Simulation summary

[HSE12] Sc3Co2Pd (P4/mmm): net magnetic moment = 0.87 μB/formula unit
[r2SCAN+rVV10] Rb2CuVTe2Se2 (C2/c): total spin moment = 0.00 μB per formula unit
[r2SCAN+U] Fe7W(PO4)12 (P1, No. 1): net moment = 10.00 μB/formula unit
[r2SCAN+rVV10] BiTh3O5 (P4/nmm): magnetic moment = 0.00 μB/formula unit
[PBE] Nb2Co2AlSb (I-42d, No. 122): total magnetic moment per formula unit = 0.00 μB
[r2SCAN] Cr2WRh9 (P-3m1) (remark: another spin order may be lower): total magnetic moment = 3.71 μB per formula unit
[optB88-vdW] CrVS4 (P2/m, No. 10): net moment per formula unit = 0.00 μB
[r2SCAN+rVV10] Cu2CdSiTeS3 (Cm, No. 8): magnetic moment = 0.00 μB/formula unit